## Cs2B2S3O13 (space group P21/c)
r²SCAN results
conduction-band effective mass: 0.57 mₑ

## cubic sodium bromide (100)/tetragonal strontium orthotitanate (001) junction
r2SCAN+rVV10 with HSE06 band edges results
ΔE_v (film relative to the substrate): -1.07 eV
ΔE_c (film relative to the substrate): 0.730 eV

## As2Ga4PSb (space group P-42m)
GGA-PBEsol results
lowest optical phonon frequency at Γ (imaginary shown as negative): 66.46 cm-1
isotropic average of the lattice thermal conductivity tensor at 300 K: 23.73 W m-1 K-1
κ_L (⊥ c, 300 K): 23.02 W m-1 K-1
c-axis lattice thermal conductivity at 300 K: 25.16 W m-1 K-1
directionally averaged lattice thermal conductivity at 300 K without isotope scattering: 24.16 W m-1 K-1

## FeIr5Nb2 (space group Amm2)
r²SCAN results
electronic density of states N(E_F) with SO coupling: 0.58 per eV per atom
E_coh with spin-orbit coupling: 6.70 eV atom⁻¹

## amorphous Si57Ge43 oxide
r2SCAN with HSE06's shift results
remark: a learned potential made the glass
theoretical E_Tauc: 5.870 eV
refractive index n at λ = 633 nm: 1.528

## AsCd2Ge2P3 (space group C2), valence-band holes
HSE06 + spin-orbit coupling results
Seebeck coefficient (1e+18 cm⁻³ doping, 300 K): 364 uV/K
Seebeck coefficient (1e+19 cm⁻³ doping, 300 K): 197 uV/K
Seebeck coefficient (1e+20 cm⁻³ doping, 300 K): 104 uV/K
Seebeck coefficient (1e+21 cm⁻³ doping, 300 K): 46 uV/K

## Br6Cu2V (space group C2/c)
r2SCAN+U+rVV10 results
mean Bader basin volume V_Bader of Cu: 14.0 Å^3
mean Bader basin volume V_Bader of V: 10.3 Å^3
mean Bader basin volume V_Bader of Br: 33.0 Å^3

## NbRb2S6Ta (space group Imm2)
r²SCAN results
remark: doubtful: the cells may differ in a second way, such as a distortion that only some of them made, so their differences needn't come from the stated change
cell volume per atom: 27 Å³ per atom

## AsNa2PRb4 (space group P-6m2)
LDA results
remark: doubtful: the gap is so narrow that the bands may be inverted
m_h* (harmonic average over directions): 0.868 mₑ

## BeCo2N2 (space group Pm)
r²SCAN results
largest site-resolved magnetic moment: 2.01 μ_B
magnetization: 0.00 T

## BaN2Si (space group Cmce), N antisite on the Si site (N_Si), in the growth limit that most favours this defect
r2SCAN with HSE06 band edges results
formation energy at the VBM for charge state +1: 4.92 eV

## Hf3Rh2V (space group P4/mmm)
r²SCAN results
Hf 5d contribution to N(E_F) in states per eV per Hf atom: 0.65
V 3d contribution to N(E_F) in states per eV per V atom: 0.68
Rh 4d contribution to N(E_F) in states per eV per Rh atom: 0.42